Calculated properties

Calculations on rutile GeO₂ with PBEsol yield a unit-cell volume (6 atoms) of 56.56 Å³.